## GaAl4N5 (Imm2)
PET-MAD-S 1.6 (machine-learned potential) results
lowest optical phonon at the zone centre (negative if imaginary): 163.8 cm⁻¹
mean lattice thermal conductivity at 300 K: 106.6 W/(m K)
mean lattice thermal conductivity at 300 K with a single isotope of each element: 110.3 W/(m K)

## Zn<sub>4</sub>AgTi (P4/mmm, no. 123)
r2SCAN meta-GGA results
interband ε2 (3 eV): 21
interband ε2 (5 eV): 4.7

## TlI (Cmcm, no. 63)
r2SCAN+rVV10 results
rms displacement along one axis at 0 K (Tl): 0.049 Å
rms displacement along one axis at 0 K (I): 0.050 Å

## A-type Pr<sub>2</sub>O<sub>3</sub> (P-3m1, no. 164)
r2SCAN meta-GGA results
electron effective mass: 0.82 m_e

## SnCdPbS<sub>3</sub> (P3m1, no. 156)
PET-OMAD-S (machine-learned potential) results
lowest optical phonon at the zone centre (negative if imaginary): 53.08 cm⁻¹

## hafnon (HfSiO<sub>4</sub>), N–H complex (N<sub>O</sub>–H<sub>i</sub>)
HSE06 hybrid DFT results
transition level above valence band (+2/0): 1.17 eV
transition level below conduction band (+2/0): 6.07 eV

## CrPdAu6 (P4/mmm)
r2SCAN meta-GGA results
log moment slope with log volume: 0.30
hydrostatic bulk modulus: 149 GPa

## Zn3P2S8 (P-4n2)
r2SCAN meta-GGA results
refractive indices for light polarised (across c): 2.270
refractive indices for light polarised (along c): 2.309